Calculated properties

Ga2AsSb(110) covered by V by r2SCAN with HSE06 band edges (remark: this method failed a lab check: a barrier's change between two contacts on one III–V crystal; this method failed a lab check: a barrier's change between two nitrides or other such compounds on Si or Ge) => Schottky barrier height for holes 0.36 eV
LaCoIrSn2 (P4/nmm) by r2SCAN => ΔE_f -0.47 eV atom⁻¹
alpha′-CoFe, (111)-plane biaxial strain: -3% by r2SCAN+SOC => density of electronic states g(E) within roughly 0.2 eV on either side of the Fermi level 0.421 states/eV per atom, maximum atom-resolved spin moment 2.981 μB, maximum absolute local orbital moment 0.057 μB [measured: unstrained CoFe (Pm-3m): ordered moment = 2.9 μB (for Fe, ordered alloy, neutron diffraction and magnetometer)]
GdPu2H8 (Immm) by r2SCAN => Fermi-level density of states g(E_F) in the presence of SOC 0.41 per eV per atom
Zr2CoRh (Pmc21) by r2SCAN => maximum spin moment within an atomic sphere 0.83 μB, energy of the lowest competing magnetic order relative to the lowest altermagnetic order -18 meV per magnetic atom
Mg5HgO6 (C2/m) by r2SCAN => harmonic average of the effective mass of holes over crystal directions 1.179 m_e
Hf2NbCo (P4/mmm) by r2SCAN => magnetic polarization J 0.14 T, spin polarisation at the Fermi level 2 %
SiC (P3m1), +2% biaxial strain in (11-20), no Poisson relaxation by HSE06 => calculated bandgap energy 2.48 eV [measured: unstrained SiC (4H, P63mc): band gap = 3.1 eV (298 K)]
ZnSiAsP (I2_12_12_1), absolute temperature 300 K by r2SCAN => percentage ratio of third-order to harmonic forces under classical thermal sampling 16, percentage contribution of four-phonon processes to the scattering of heat-carrying phonons 6, tunnelling contribution as a percentage of thermal conductivity 0.00
La4BiAsPTe (P2/m) by HSE06 => volume per atom 31.6 Å3/atom
C6H4BaN2O5 (P-1), holes by r2SCAN with spin–orbit coupling => Seebeck coefficient S at room temperature and doping concentration 1e+18 cm⁻³ 729 uV/K, Seebeck coefficient S at room temperature and doping concentration 1e+19 cm⁻³ 530 uV/K, Seebeck coefficient S at room temperature and doping concentration 1e+20 cm⁻³ 332 uV/K, Seebeck coefficient S at room temperature and doping concentration 1e+21 cm⁻³ 127 uV/K
Ca2LaYS4 (P2/m) by r2SCAN => g(E_F) 0.37 per eV per atom
RhAl2Cu2 (P4/n), (2+2) SL by r2SCAN => density of electronic states g(E) within roughly 0.4 eV on either side of the Fermi level 0.358 states/eV per atom
TiNiAl2 (Cmcm), (001) surface, 15.6 Å film by PBEsol => density of electronic states g(E) within roughly 0.2 eV on either side of the Fermi level 0.742 states/eV per atom
amorphous As17Sb13Se70 by r2SCAN+rVV10 (remark: a learned potential made the glass; this method failed its lab check; its conductivities tend to be low) => Allen-Feldman thermal conductivity at room temperature 0.148 W/m·K, α(300 K) 0.110 mm²/s
C28H24Co2N6O12 (P-1) by r2SCAN+rVV10 => V_zz at the Co nucleus 2.37 ×10²¹ V/m², EFG asymmetry parameter η at the Co site 0.57, abs(C_Q) for Co 24.1 MHz, maximum cobalt nuclear quadrupole resonance (NQR) frequency 4.98 MHz